HfZrSe4S2 [No. 6] / derived from perturbation theory for the dielectric response (r2SCAN) / birefringence within the layers 0.498